With MS-B86bl, we obtain for InAl₄Sb₂P₃ [Cm] a mixing energy relative to InAl₄Sb₅ and InAl₄P₅ in the Cm structure of 53.45 meV per atom.